Simulation summary

rhombohedral barium orthovanadate (Ba₃V₂O₈) (R3̄m, #166), element: O, site: O1 / the Bethe-Salpeter equation for an X-ray absorption spectrum (on r²SCAN's bands) (remark: at one of O's 2 sites) / X-ray absorption cross section at the first maximum of the oxygen K edge from the Bethe–Salpeter equation 2.14 Mb